Cu4Mn7O16 in C2221 / DFT (r2SCAN) / mass density 5.38 g/cm^3 / formation energy ΔEcp relative to the most competing phases 4 meV per atom / atomisation energy per atom 4.78 eV/atom
MgSeO3 in Pnma, #62 / DFT (r2SCAN) / mass density 4.42 g/cm^3 / atomisation energy per atom 4.31 eV/atom
LuZrSb in I4/mmm / r2SCAN+rVV10 / mass density 8.93 g/cm^3 / atomisation energy per atom 5.32 eV/atom / electronic DOS g(EF) 0.89 per eV per atom
neptunium ruthenium silicide (NpRu2Si2) in I4/mmm, #139 / DFT-PBE / mass density 9.85 g/cm^3 / formation energy ΔEcp relative to the most competing phases -61 meV per atom / atomisation energy per atom 6.16 eV/atom / electronic DOS g(EF) 0.75 per eV per atom